Computed values

Q: What does r2SCAN give for alpha-GeS?
A: The Fröhlich polaron binding energy Ep (hole) is 29 meV and the Fröhlich binding energy for electrons is 19 meV.

Task: estimate the PET-OMAD-S (machine-learned potential) result for Ba2HfS4 (Pbam).
Answer: enthalpy of formation -1.9 eV/atom

Task: estimate the HSE06 result for Sr4Al2TaNbO12 (P4/mmm).
Answer: density 6.15 g/cm^3 and formation energy ΔEcp relative to the most competing phases 0 meV atom⁻¹

Task: estimate the r2SCAN result for Ag (Fm-3m).
Answer: mean atoms-in-molecules (AIM) charge on Ag 0.00 e

Task: estimate the HSE06 result for Ag on Zr's site in amorphous ZrO2 (remark: this method failed its lab check; a learned potential made the glass).
Answer: σ of ε(0/-1) − E_VBM over sites 0.28 eV, σ of ε(-1/-2) − E_VBM over sites 0.20 eV and σ of ε(-2/-3) − E_VBM over sites 0.35 eV

Task: estimate the r2SCAN result for Ti2Co3 (I4/mmm).
Answer: shear modulus μ 91.3 GPa, modulus of elasticity 231 GPa, Poisson ratio (ν) 0.26, density 7.03 g/cm^3, bulk modulus of elasticity 162 GPa and universal anisotropy factor AU 0.11

Task: estimate the r2SCAN result for CoNiCu (P4/nmm).
Answer: free-carrier plasma frequency 6.61 eV, rms Fermi velocity ⟨v_F²⟩^(1/2) 5.35 ×10⁵ m/s, ρ0 × λ 7.53 ×10⁻¹⁶ Ω m², lowest plasma frequency ωp 6.47 eV, Drude plasma energy (maximum over directions) 6.68 eV and ρ0λ along the best axis 6.84 ×10⁻¹⁶ Ω m²

Task: estimate the PET-MAD-S 1.6 (machine-learned potential) result for the (100) face of Ga3Al2As5 (I-4m2) (6.0 Å film).
Answer: specific surface energy 0.8 J m⁻²